DFT results

When the (0001) surface of Ba7Ga3 [P63mc] is calculated with RPBE (remark: relaxed again to a volume 9% larger than its try's), the adsorption energy of N by RPBE is -1.18 eV.